Compound & Space group & Theory & Result \\
\hline
MgZr2In3 & P4/mmm & r2SCAN+D3(BJ)-ATM & unit-cell volume 130.8 Å³; number of formula units Z 1; volume per atom 21.80 Å³ \\
trigonal BiSn4In4Sb3 & P3m1 & GGA-PBEsol & unit-cell volume (12 atoms) 345.5 Å³ \\